Computed values

CH3NH3AsO2·H2O [P21] / r2SCAN (remark: signs depend on the cell's orientation) / NLO coefficient d22: 0.45 pm/V / NLO coefficient d23: 0.21 pm/V / NLO coefficient d14: 0.19 pm/V / NLO coefficient d16: -0.07 pm/V
ScAlSe3 [Ama2] / r2SCAN (remark: signs depend on the cell's orientation) / NLO coefficient d33: -13.7 pm/V / NLO coefficient d31: 9.92 pm/V / NLO coefficient d32: -0.31 pm/V
NbTaMgBa3O9 [P3m1] / r2SCAN (remark: signs depend on the cell's orientation) / NLO coefficient d31: -1.02 pm/V / NLO coefficient d22: -0.83 pm/V / NLO coefficient d33: -0.16 pm/V
Lu5Y11O24 [P1] / r2SCAN (remark: signs depend on the cell's orientation) / NLO coefficient d31: 0.00 pm/V / NLO coefficient d22: 0.00 pm/V / NLO coefficient d14: 0.00 pm/V / NLO coefficient d16: 0.00 pm/V